First-principles data

compound & symmetry & method & result \\
\hline
cubic BaHfF$_6$ & Fm$\bar{3}$m & r²SCAN & calculated electronic band gap 7.94 eV \\
orthorhombic ZrNiGe & Pnma & r²SCAN & volume-normalized absorption cross section of a small nanosphere in water (400–700 nm) 13 μm²/μm³; volume-normalized absorption cross section of a small nanosphere in water (700–1350 nm) 4.3 μm²/μm³ \\